First-principles data

formula, space group, case, functional, remark, result
ordered Hf0.875Ti0.125O2, "P1, No. 1", 600 K, r2SCAN, -, lattice thermal conductivity (kL) 2.7 W m⁻¹ K⁻¹; monoisotopic lattice thermal conductivity 2.7 W m⁻¹ K⁻¹; lattice thermal conductivity at a crystallite size of 100 nm 2.4 W m⁻¹ K⁻¹; lattice thermal diffusivity 0.78 mm²/s; heat capacity at constant volume (Cv) 3.48 MJ/(m³ K); Cv-weighted anharmonic phonon linewidth as % of frequency 5.2
AuSnSb, "R3, No. 146", "point defect Pt_Au (site 1 of 3), 1/12 substitution", r2SCAN, -, average DOS within approximately ±0.4 eV of the Fermi level 0.454 states/eV per atom
Rb3ThNp3Se8, C2/m, -, r²SCAN+rVV10, -, Rb 4p orbital occupancy per atom 6.0; centre of gravity of the occupied Rb 4p states with respect to the top of the valence band -12.02 eV; Th 6d orbital occupancy per atom 2.3; Th 5f orbital occupancy per atom 0.6; centre of gravity of the occupied Th 5f states with respect to the top of the valence band -2.31 eV; Np 6d orbital occupancy per atom 1.9
NbAsO4, "Pna2_1, No. 33", -, r2SCAN, -, "m*h,a 2.3 m₀; mh* along b 5.8 m₀; hole effective mass along c 11 m₀"
NbOF3, Cmcm, electrons, r²SCAN+SOC, -, max. power factor/τ (T = 300 K) 14 ×10¹⁰ W/(m K² s); max. power factor/τ (T = 600 K) 29 ×10¹⁰ W/(m K² s); max. power factor/τ (T = 900 K) 42 ×10¹⁰ W/(m K² s)
AlCrTiO6, P42nm, -, r²SCAN+U, -, total magnetic moment per atom 0.11 μB/atom
IrRh2Pt12, "I4/m, No. 87", -, TPSS, -, average DOS within approximately ±0.4 eV of the Fermi level 1.536 states/eV per atom
NiTi martensite(100) slab, -, 11.3-Å-thick slab, r2SCAN, doubtful: it includes the strain energy of another functional's geometry, surface energy 2.30 J/m2